Simulation summary

compound, space group, functional, "E_g (r2SCAN, no SOC) [eV]"
FrLiMgS2, I-4m2, r2SCAN, 3.85